formula & space group & system & functional & result \\
\hline
BiF3(100) deposited on BaO2(110) & - & - & r2SCAN+rVV10 & W_sep 0.72 J/m2; shortest nearest-neighbour distance across the interface 2.25 Å; interface dipole Δ 2.16 eV \\
As2 Sn1 Te4 & No. 63 & - & r2SCAN+rVV10 & spectral reflectance R(λ) at 450 nm 71 %; spectral reflectance R(λ) at 550 nm 71 %; spectral reflectance R(λ) at 633 nm 71 %; spectral reflectance R(λ) at 650 nm 71 % \\
Zr5Si3N & P63/mcm & - & r2SCAN & superconducting gap Δ 0.081 meV; superconducting London penetration depth 90 nm; ξ 670 nm; electronic heat capacity coefficient renormalised by electron-phonon coupling 9.9 mJ/(K² mol of formula units); density of states at the Fermi level for both spins 0.32 per eV per atom; Drude plasma frequency 2.7 eV \\
Br1 Te1 Y1 & No. 59 & -1% biaxial strain in the (001) plane & LDA & cell volume per atom 31.9 Å³ per atom \\